Calculated properties

Task: estimate the DFT (r2SCAN) result for Ti₃NbRh₂ (P4/mmm).
Answer: interband ε2 (0.5 eV) 86, interband ε2 (0.75 eV) 60, interband ε2 (1 eV) 56, interband ε2 (1.25 eV) 41, interband ε2 (1.5 eV) 33 and interband ε2 (2 eV) 19

Task: estimate the DFT (r2SCAN) result for Zr₅Sn₂C₃ (R3̄m).
Answer: interband ε2 (3 eV) 14 and interband ε2 (5 eV) 11

Task: estimate the DFT (r2SCAN) result for Pd₄SbP (Cmc2₁).
Answer: interband ε2 (0.5 eV) 62, interband ε2 (0.75 eV) 42, interband ε2 (1 eV) 35, interband ε2 (1.25 eV) 34, interband ε2 (1.5 eV) 27 and interband ε2 (2 eV) 21

Q: What does DFT (r2SCAN) give for YPt₈Sb₂ (C2/m)?
A: The interband ε2 (3 eV) is 14 and the interband ε2 (5 eV) is 8.2.

Q: What does DFT (r2SCAN) give for VAgAl₂ (P4/mmm)?
A: The interband ε2 (3 eV) is 19 and the interband ε2 (5 eV) is 10.

Q: What does DFT (r2SCAN) give for dizirconium silicide (I4/mcm)?
A: The interband ε2 (0.5 eV) is 39, the interband ε2 (0.75 eV) is 36, the interband ε2 (1 eV) is 36, the interband ε2 (1.25 eV) is 27, the interband ε2 (1.5 eV) is 22 and the interband ε2 (2 eV) is 19.

Task: estimate the DFT (r2SCAN) result for Mg₆RhIn₂ (P6̄2m).
Answer: interband ε2 (0.5 eV) 97, interband ε2 (0.75 eV) 70, interband ε2 (1 eV) 46, interband ε2 (1.25 eV) 25, interband ε2 (1.5 eV) 31 and interband ε2 (2 eV) 23

Task: estimate the DFT (r2SCAN) result for CaScAu₄Al₂ (R3̄m).
Answer: interband ε2 (3 eV) 7.4 and interband ε2 (5 eV) 6.8

Task: estimate the DFT (r2SCAN) result for YAu6Si2 (P4/mmm).
Answer: interband ε2 (3 eV) 14 and interband ε2 (5 eV) 5.3

Task: estimate the DFT (r2SCAN) result for Cu2Al (Cmcm).
Answer: interband ε2 (3 eV) 17 and interband ε2 (5 eV) 6.3

Q: What does DFT (r2SCAN) give for Ca₂MgAu₄Si₃ (P4̄m2)?
A: The interband ε2 (0.5 eV) is 56, the interband ε2 (0.75 eV) is 33, the interband ε2 (1 eV) is 18, the interband ε2 (1.25 eV) is 16, the interband ε2 (1.5 eV) is 14 and the interband ε2 (2 eV) is 11.

Q: What does DFT (r2SCAN) give for CaMgPt₂Al₂ (P3̄m1)?
A: The interband ε2 (0.5 eV) is 53, the interband ε2 (0.75 eV) is 38, the interband ε2 (1 eV) is 20, the interband ε2 (1.25 eV) is 13, the interband ε2 (1.5 eV) is 9.9 and the interband ε2 (2 eV) is 13.

Task: estimate the r²SCAN+rVV10 result for RhGeSe₄ (C2/m).
Answer: interband ε2 (0.5 eV) 31, interband ε2 (0.75 eV) 17, interband ε2 (1 eV) 11, interband ε2 (1.25 eV) 12, interband ε2 (1.5 eV) 13 and interband ε2 (2 eV) 18

Task: estimate the DFT (r2SCAN) result for PrAl₂Si₂ (P3̄m1).
Answer: interband ε2 (3 eV) 17 and interband ε2 (5 eV) 12

Q: What does DFT (r2SCAN) give for Zn₅Ga₄ (I4/mmm)?
A: The interband ε2 (0.5 eV) is 101, the interband ε2 (0.75 eV) is 71, the interband ε2 (1 eV) is 61, the interband ε2 (1.25 eV) is 53, the interband ε2 (1.5 eV) is 46 and the interband ε2 (2 eV) is 25.

Task: estimate the DFT (r2SCAN) result for YMgPd4In2 (R-3m).
Answer: interband ε2 (3 eV) 7.2 and interband ε2 (5 eV) 5.6